Simulation summary

| Formula | Symmetry | Method | Result |
|---|---|---|---|
| UPtSi | Cmcm, orthorhombic | DFT (r2SCAN) | volume of the conventional unit cell 239.9 Å³; number of atoms in the cell 12 |
| SrBe₄O₅ | P2₁/c, monoclinic | DFT (r2SCAN) | volume of the conventional unit cell (Z = 4) 387.2 Å³ |